DFT results

r2SCAN meta-GGA run on Hf2MoZn (#123) finished: bulk resistivity times mean free path along the axis where the product is largest = 14.1 ×10⁻¹⁶ Ω m²
r2SCAN+rVV10 with HSE06 band edges run on PtP2S6 (#5), bromine dopant on a sulfur site, 4c position, (x, y, z) = (0.24, -0.0, 0.76), growth chemical potentials minimizing the defect's E_form finished: formation energy with the Fermi level at midgap = 1.64 eV
r2SCAN meta-GGA run on LiInO2 (P4/nmm) finished: formation energy from the elements = -1.82 eV/atom
r2SCAN+rVV10 with HSE06 band edges run on Pnnm CaCl2(010) on Ia-3 Y2O3(110) finished: valence band offset E_v(CaCl2) − E_v(Y2O3) = -0.38 eV, conduction band offset E_c(CaCl2) − E_c(Y2O3) = 0.99 eV
r2SCAN+U run on BaAg2PuCl8 (#2) finished: Pu-projected spin moment magnitude from a calculation with spin-orbit coupling = 3.72 μB, net spin magnetisation including spin-orbit coupling = 3.85 μB per formula unit
v2-sregTM run on ordered Sr0.5Ca0.5Se0.5Te0.5 (#160) finished: hole effective mass (harmonic mean over directions) = 0.428 m_e
MACE-MPA-0 (machine-learned potential) run on ordered Cs2Rb0.5K0.5Bi (#189) finished: isotropic shear modulus μ (Hill approximation) = 3.72 GPa, Young's modulus (Voigt–Reuss–Hill average) = 9.65 GPa, highest Γ-point phonon frequency of the simulation cell = 94.60 cm-1, energy per atom referenced to the P-6m2 atomic arrangement = -1.530 meV atom⁻¹, Poisson's ratio from the Hill-averaged bulk and shear moduli = 0.298, longitudinal wave speed c_L in a polycrystal = 1.812 km/s
DFT (PBEsol) run on ScAgCuIn (#216) finished: computed energy band gap = 0.00 eV
r2SCAN+rVV10 run on GeBr2F10 (011) (#14), outermost layer F (out of 3 F), subsurface F, Br, F, F, 2 F (out of 3 F) and BrF, from the bulk band edges finished: surface EA = 5.09 eV
r2SCAN with independent particles and HSE06's gap, at long wavelengths run on Ba4Mg2B3C9O15N9 (#146), gap: HSE06, wavelength: 589, thickness: 500 finished: long-wavelength refractive index (IPA) = 1.80, IPA birefringence Δn(0) in the static limit = 0.264
r2SCAN meta-GGA run on LiAc2SbO6 (#12) finished: convex hull distance ΔE_hull = 0.0 meV atom⁻¹, cohesive energy = 5.69 eV/atom, calculated density = 8.51 g cm⁻³, E_form (SOC) = -2.861 eV/atom
r2SCAN+rVV10 shifted to the HSE06 gap run on ordered InSe0.75S0.25 (#31) finished: computed optical absorption onset relative to E_g = 0.73 eV, optical absorption edge at 10 μm⁻¹ (direct transitions only) = 2.39 eV, direct optical absorption coefficient α at λ = 589 nm = 6.8 per μm, ideal solar cell efficiency for a 0.5 μm thick absorber with direct absorption only = 14.6 %
r2SCAN meta-GGA run on Ni3Pt4Ga2 (#12) finished: number of electrons in occupied 4p states per Ga atom = 2.4, centroid of the occupied Ga 4p PDOS (E_F = 0) = -4.73 eV
GFN1-xTB (tight binding) run on ZrTi2SnS8 (#10), (001) biaxial strain, ε = +0.75% (remark: doubtful: it relaxed to a cell whose proportions differ from the given one's by over 8%) finished: volume per atom = 18.2 Å³ per atom
r2SCAN+SOC run on Ag5(PO4)Te (#129), hole carriers (remark: The undoped crystal's own electrons and holes change the coefficient by 10 μV/K or more up to 10¹⁹ per cm³ at 900 K, and the second set's often at heavier doping and lower temperature too. Those values hang on the gap, and on giving electrons and holes the same relaxation time. r2SCAN usually makes a gap too narrow. HSE06 gives these bands a gap of 1.37 eV) finished: 300 K Seebeck coefficient when doped to 1e+18 carriers per cubic centimeter = 551 μV/K, 300 K Seebeck coefficient when doped to 1e+19 carriers per cubic centimeter = 354 μV/K, 300 K Seebeck coefficient when doped to 1e+20 carriers per cubic centimeter = 172 μV/K, 300 K Seebeck coefficient when doped to 1e+21 carriers per cubic centimeter = 65 μV/K
r2SCAN+rVV10 run on Tl3Nd2SmSe6 (#12) finished: effective mass of electrons along the crystallographic a axis = 0.50 m_e, conduction-band effective mass along b = 0.51 m_e, electron effective mass perpendicular to the ab plane = 4.7 m_e